First-principles data

## MgP3O9 (Cc, no. 9)
hybrid DFT (HSE06) results
high-frequency dielectric constant: 4.21
refractive index (RI): 2.05
n_max − n_min: 1.190
reflectance in the transparent region below the gap: 0.119
α_el: 20.4 Å³ per formula unit

## Sr2Cu(AsO4)2 (C2/m, no. 12)
hybrid DFT (HSE06) results
high-frequency dielectric constant: 2.82
refractive index (RI): 1.68
n_max − n_min: 0.075
reflectance in the transparent region below the gap: 0.064
α_el: 18.0 Å³ per formula unit